DFT results

RuCuAl6 (Fm-3m) was studied in HSE03, where its unit cell volume (32 atoms) equals 461.5 Å³.
GeSi2C3 (P3m1) was studied in SevenNet-l3i5 (machine-learned potential), where its cell volume V equals 69.17 Å³ and its number of atoms in the cell equals 6.
Within r2SCAN+rVV10, AgMg2SnSe4 (I-42m) is found to have a volume of the unit cell (Z = 2) of 445.0 Å³ and a volume per atom of 27.81 Å³.
Within PET-OMat-S (machine-learned potential), NbV4Ni (F-43m) is found to have a unit cell volume (Z = 4) of 340.4 Å³.